* Ca<sub>2</sub>MgBiSb (Cmc2<sub>1</sub>): r²SCAN + spin-orbit coupling (remark: The undoped crystal's own electrons and holes change the coefficient by 10 μV/K or more up to 10¹⁹ per cm³ at 600 K and up to 10¹⁹ at 900 K, and the second set's often at heavier doping and lower temperature too. Those values hang on the gap, and on giving electrons and holes the same relaxation time. r2SCAN usually makes a gap too narrow. HSE06 gives these bands a gap of 0.35 eV) intrinsic thermopower at 300 K with a scattering rate proportional to the density of states 273 uV/K, intrinsic thermopower at 600 K with a scattering rate proportional to the density of states 112 uV/K, intrinsic thermopower at 900 K with a scattering rate proportional to the density of states 51 uV/K